Calculated properties

* monoclinic K₄NiFe₂O₆ (potassium nickel iron oxide) in No. 12: PBE+U cell volume 456.0 Å³, number of atoms in the cell 26
* GaP in P63/mmc: GFN1-xTB (tight binding) (remark: doubtful: it relaxed to a cell whose proportions differ from the given one's by over 8%) cell volume (Z = 2) 123.0 Å³
* trigonal In₆N₃P₂As in No. 156: DFT (LDA) cell volume 241.0 Å³, number of formula units Z 1
* hexagonal intermetallic YNiAl in No. 189: r2SCAN+D3 cell volume (Z = 3) 159.8 Å³
* Cu2NiWS5 in P3: r2SCAN+rVV10 cell volume (72 atoms) 1232 Å³
* NaTl in Fd-3m: DFT-PBE cell volume 453.3 Å³, number of formula units Z 8, volume per atom 28.33 Å³
* orthorhombic NaY₂Rh₂O₇ (sodium yttrium rhodium oxide) in No. 36: r2SCAN+rVV10 cell volume 572.2 Å³, number of atoms in the cell 48
* tetragonal TiNbC (titanium niobium carbide) in No. 109: DFT-HSE06 cell volume (24 atoms) 321.3 Å³, volume per atom 13.39 Å³
* Si5C4Ge in P3m1: rVV10 cell volume 132.7 Å³, number of atoms in the cell 10
* Pt5Al in Cmmm: DFT-r2SCAN cell volume (Z = 2) 179.2 Å³
* trigonal Zr₂Hf₂CN₃ in No. 164: DFT-HSE06 cell volume 95.81 Å³, number of formula units Z 1
* rhombohedral KCrTe₂ (potassium chromium telluride) in No. 166: DFT-r2SCAN cell volume (hexagonal axes) 355.7 Å³, number of formula units Z 3
* tetragonal Ba₂MnFeO₆ (barium manganese iron oxide) in No. 123: DFT-PBEsol cell volume (Z = 1) 117.7 Å³
* monoclinic Sc₆As₂PSe₃ in No. 12: SG4 cell volume (24 atoms) 464.5 Å³
* trigonal Pd₃P₂S₈ in No. 164: rev-vdW-DF2 cell volume (Z = 1) 299.3 Å³
* monoclinic Cs₂Ag₂PuSe₄ (cesium silver plutonium selenide) in No. 12: r2SCAN+rVV10 cell volume (Z = 2) 530.6 Å³, volume per atom 29.48 Å³
* CuTiP2 in P4/nmm: DFT (LDA) cell volume (8 atoms) 103.7 Å³, volume per atom 12.96 Å³
* cubic ZrOS in No. 198: SevenNet-0+D3(BJ) (machine-learned potential) cell volume (12 atoms) 187.2 Å³, volume per atom 15.60 Å³
* tetragonal Cd₄HgS₅ (cadmium mercury sulfide) in No. 119: Stillinger-Weber (force field) cell volume 497.9 Å³, number of formula units Z 2
* NaTl-type InLi: SevenNet-l3i5 (machine-learned potential) cell volume 328.8 Å³, number of atoms in the cell 16
* Ti2Mo2C3 in I4/mmm: PET-OMat-S (machine-learned potential) cell volume 162.3 Å³, number of formula units Z 2
* triclinic RuAu₈Sb₇F₄₈ in No. 2: r2SCAN+rVV10 cell volume (Z = 1) 945.9 Å³
* orthorhombic CuScSTe in No. 25: DFT-PBEsol cell volume 82.63 Å³, number of atoms in the cell 4, volume per atom 20.66 Å³
* rhombohedral Lu₂SbBi in No. 166: PET-OMat-S (machine-learned potential) cell volume (hexagonal axes, Z = 3) 352.2 Å³, volume per atom 29.35 Å³